Calculated properties

Task: estimate the mBEEF result for CoCr4MnSe8 (F-43m, No. 216) (remark: not the ground state).
Answer: largest atomic spin magnetic moment 4.370 Bohr magnetons